{"formula": "TbCoO₃ (terbium cobaltite)", "sg": "#62", "xc": "r²SCAN+U", "electronic dielectric constant": 6.52, "ionic dielectric constant ε_ion": 9.17, "optical index n": 2.55, "double refraction": 0.059, "normal-incidence reflectance below the band gap": 0.191, "optical polarizability [Å³ per formula unit]": 7.96}